- Cd5STe4 [No. 44]: r2SCAN conventional cell volume 660.9 Å³, number of formula units Z 2, volume per atom 33.05 Å³
- MnFe4Co15 [No. 123]: MEAM (force field) conventional cell volume (Z = 1) 226.0 Å³
- HfTiRu2 [No. 123]: r2SCAN conventional cell volume (4 atoms) 62.60 Å³
- MgMn2O4 [P4122]: r2SCAN conventional cell volume (28 atoms) 291.8 Å³, volume per atom 10.42 Å³
- AuCuGa2Te3Se [No. 8]: HISS conventional cell volume (Z = 2) 430.3 Å³
- Nb2TaMo [No. 35]: optB88-vdW conventional cell volume (Z = 2) 139.6 Å³, volume per atom 17.45 Å³
- Ta3Fe [No. 223]: AM05 conventional cell volume 126.3 Å³, number of formula units Z 2
- aluminum orthoarsenate [No. 82]: HSE06 conventional cell volume (Z = 2) 202.6 Å³, volume per atom 16.88 Å³
- MgZnGa2Al2O8 [Imm2]: SevenNet-0 (machine-learned potential) conventional cell volume 287.2 Å³, number of atoms in the cell 28
- ZrSiO4 [P-421m]: rigid-ion Morse (force field) conventional cell volume 126.2 Å³, number of formula units Z 2
- CaAgZnSi2 [No. 119]: HSEsol conventional cell volume (10 atoms) 180.9 Å³, volume per atom 18.09 Å³
- NiSi2 [Fm-3m]: LDA conventional cell volume 154.2 Å³, number of atoms in the cell 12, volume per atom 12.85 Å³
- Bi2TcO5 [C2/c]: HSE06 conventional cell volume (32 atoms) 437.4 Å³
- Na3Ba3AsSb2 [No. 189]: HSE06 conventional cell volume 305.1 Å³, number of atoms in the cell 9, volume per atom 33.91 Å³
- Ca3GaAl2Sb [No. 44]: SevenNet-l3i5 (machine-learned potential) conventional cell volume (14 atoms) 378.9 Å³
- NbCoSi [No. 216]: LDA conventional cell volume 169.3 Å³, number of atoms in the cell 12
- ZnMg5Se4Te2 [No. 156]: LC-ωPBE conventional cell volume (Z = 1) 325.1 Å³, volume per atom 27.09 Å³
- Zn3SeTe2 [No. 44]: PET-OMAD-S+D3(BJ) (machine-learned potential) conventional cell volume (Z = 2) 301.2 Å³
- CdZn3S2Se2 [No. 38]: Stillinger-Weber (force field) conventional cell volume 361.3 Å³, number of formula units Z 2
- NbNi2Si2 [No. 139]: HSE06 conventional cell volume 126.6 Å³, number of atoms in the cell 10
- HfNbTi2N2 [No. 6]: PBEsol conventional cell volume (6 atoms) 78.46 Å³
- Rb2Te2 [Pbam]: vdW-DF-cx conventional cell volume (Z = 2) 304.4 Å³
- copper(I) tetracyanoborate [No. 215]: MACE-MPA-0 (machine-learned potential) conventional cell volume 154.5 Å³, number of atoms in the cell 10
- Nb6Mo5Al [Immm]: r2SCAN conventional cell volume (24 atoms) 401.4 Å³